Mo2SmSbO9 in C2/c, no. 15 by r²SCAN => volume 16 Å³ per atom
Zn2MgO3 in P3m1, no. 156 by rigid-ion Morse (force field) => volume 12 Å³ per atom
Ga3Pt12Co in P4/mmm, no. 123 by r²SCAN => volume 15 Å³ per atom
SnGaV4 in P4/mmm, no. 123 by r²SCAN => volume 15 Å³ per atom
Cd2La in Fd-3m, no. 227 by AM05 => volume 25 Å³ per atom
TiZr3O8 in P-1, no. 2 by HSE => volume 11 Å³ per atom
Sc2O2Te in P-3m1, no. 164 by SevenNet-0 (machine-learned potential) => volume 16 Å³ per atom
LaCu2O4 in I41/a by r²SCAN => volume 12 Å³ per atom
NiMg2Sr in Cmcm, no. 63 by r²SCAN => volume 24 Å³ per atom
Al2Ge4O11 in P-1, no. 2 by r2SCAN+D4 => volume 13 Å³ per atom
RhRbAs2O7 in P-1, no. 2 by r²SCAN => volume 15 Å³ per atom
Al2GaAg2 in P-3m1, no. 164 by r²SCAN => volume 17 Å³ per atom
FeMnSrAs2 in I-4m2, no. 119 by r²SCAN => volume 21 Å³ per atom
Al3GaP4 in P-43m, no. 215 by r²SCAN => volume 20 Å³ per atom
Pd2Ti in I4/mmm, no. 139 by WC => volume 15 Å³ per atom
NbS3-HP in P21/m by r2SCAN+rVV10 => volume 19 Å³ per atom